Computed values

- rhombohedral KTl₂PrI₆ [R3, No. 146]: r2SCAN+rVV10 closest Pr–I contact distance 3.13 Å, closest K–I contact distance 3.40 Å, closest Tl–I contact distance 3.44 Å
- cubic Sr₂Ca₆Pd [Fm3̄m, No. 225]: r2SCAN meta-GGA closest Ca–Pd contact distance 2.85 Å, closest Sr–Ca contact distance 4.06 Å
- tetragonal BaAg₂F₈ [I4̄, No. 82]: r2SCAN meta-GGA closest Ag–F contact distance 1.90 Å, closest Ba–F contact distance 2.56 Å
- FeHf4S8 [C2/m]: r2SCAN meta-GGA closest Fe–S contact distance 2.51 Å, closest Hf–S contact distance 2.52 Å
- monoclinic Cs₂Pb₃F₈ [C2/m, No. 12]: r2SCAN meta-GGA closest Pb–F contact distance 2.40 Å, closest Cs–F contact distance 2.95 Å
- cubic K₄MnU₃S₁₂ [Im3̄m, No. 229]: r2SCAN+rVV10 closest U–S contact distance 2.48 Å, closest Mn–S contact distance 2.58 Å, closest K–S contact distance 3.58 Å
- hexagonal SmNiP [P6₃/mmc, No. 194]: r2SCAN meta-GGA closest Ni–P contact distance 2.26 Å, closest Sm–Ni contact distance 3.00 Å, closest Sm–P contact distance 3.01 Å
- C10H17Cl4N3V [P-1]: r2SCAN+rVV10 closest V–Cl contact distance 2.32 Å
- monoclinic CdPdBr₅ [C2/c, No. 15]: r2SCAN+rVV10 closest Pd–Br contact distance 2.46 Å, closest Cd–Br contact distance 2.69 Å
- rhombohedral La₈As₃SeS₄ [R3̄m, No. 166]: r2SCAN+rVV10 closest La–S contact distance 2.95 Å, closest La–As contact distance 3.02 Å, closest La–Se contact distance 3.06 Å
- tetragonal SrMgGa [P4/nmm, No. 129]: r2SCAN meta-GGA closest Mg–Ga contact distance 2.85 Å, closest Sr–Ga contact distance 3.42 Å
- monoclinic Pd₅Cu [C2/m, No. 12]: r2SCAN meta-GGA shortest Pd–Pd bond length 2.70 Å, closest Pd–Cu contact distance 2.72 Å
- triclinic BaCa₂Ge₃O₉ [P1̄, No. 2]: r2SCAN meta-GGA closest Ge–O contact distance 1.70 Å, closest Ca–O contact distance 2.32 Å, closest Ba–O contact distance 2.51 Å
- tetragonal Ti₃MnRu₄ [P4/mmm, No. 123]: r2SCAN meta-GGA closest Ti–Ru contact distance 2.60 Å, closest Mn–Ru contact distance 2.67 Å
- orthorhombic Ba₂MgHfSe₅ [Cmc2₁, No. 36]: r2SCAN+rVV10 closest Mg–Se contact distance 2.48 Å, closest Hf–Se contact distance 2.59 Å, closest Ba–Se contact distance 3.16 Å
- monoclinic KLiScCl₅ [C2/c, No. 15]: r2SCAN+rVV10 closest Li–Cl contact distance 2.32 Å, closest Sc–Cl contact distance 2.48 Å, closest K–Cl contact distance 3.06 Å
- hexagonal Ca₂Pt [P6̄2m, No. 189]: r2SCAN meta-GGA closest Ca–Pt contact distance 2.94 Å
- tetragonal La₂Pt₄AlGe₃ [P4̄m2, No. 115]: r2SCAN meta-GGA closest Pt–Ge contact distance 2.49 Å, closest Pt–Al contact distance 2.54 Å, closest La–Ge contact distance 3.33 Å
- tetragonal Ca₂GeN₂ [P4₂/mbc, No. 135]: r2SCAN meta-GGA closest Ge–N contact distance 1.85 Å, closest Ca–N contact distance 2.38 Å
- orthorhombic V₅Fe₅Si₆ [Amm2, No. 38]: r2SCAN meta-GGA shortest Fe–Fe bond length 2.33 Å, closest Fe–Si contact distance 2.37 Å, closest V–Si contact distance 2.43 Å
- triclinic ordered Mg₀.₅Cd₀.₅S [P1, No. 1]: r2SCAN meta-GGA closest Mg–S contact distance 2.43 Å, closest Cd–S contact distance 2.51 Å
- C9H13Cl2N3O4PtS [P-1]: r2SCAN+rVV10 closest O–S contact distance 1.48 Å, closest N–Pt contact distance 2.01 Å, closest Pt–Cl contact distance 2.32 Å
- tetragonal Tl₂IrF₆ [I4/mmm, No. 139]: r2SCAN meta-GGA closest Ir–F contact distance 1.93 Å, closest Tl–F contact distance 2.97 Å
- monoclinic Tl₂ZrBr₂Cl₄ [C2/m, No. 12]: r2SCAN+rVV10 closest Zr–Cl contact distance 2.46 Å, closest Zr–Br contact distance 2.64 Å, closest Tl–Cl contact distance 3.34 Å
- tetragonal BaZn₂GaAl [I4mm, No. 107]: r2SCAN meta-GGA closest Zn–Al contact distance 2.64 Å, closest Zn–Ga contact distance 2.65 Å, closest Ba–Ga contact distance 3.47 Å
- CuGaCrO4 [C2221]: r2SCAN+U closest Ga–O contact distance 1.84 Å, closest Cu–O contact distance 1.95 Å, closest Cr–O contact distance 1.96 Å
- tetragonal MgTaRh₂ [P4/mmm, No. 123]: r2SCAN meta-GGA closest Ta–Rh contact distance 2.68 Å, closest Mg–Rh contact distance 2.77 Å
- monoclinic BaCu₂Sn₂ [C2/m, No. 12]: r2SCAN meta-GGA shortest Cu–Cu bond length 2.58 Å, closest Cu–Sn contact distance 2.61 Å, closest Ba–Cu contact distance 3.34 Å
- monoclinic BiAlGeO₅ [C2/c, No. 15]: r2SCAN meta-GGA closest Ge–O contact distance 1.74 Å, closest Al–O contact distance 1.84 Å, closest Bi–O contact distance 2.14 Å
- orthorhombic Ba₂MnAlS₅ [Cmc2₁, No. 36]: r2SCAN+rVV10 closest Al–S contact distance 2.20 Å, closest Mn–S contact distance 2.29 Å, closest Ba–S contact distance 3.07 Å
- P4S7 [P21/c]: r2SCAN+rVV10 closest P–S contact distance 1.93 Å
- monoclinic La₄As₂PTe [P2/m, No. 10]: r2SCAN+rVV10 closest La–As contact distance 3.02 Å, closest La–P contact distance 3.08 Å, closest La–Te contact distance 3.19 Å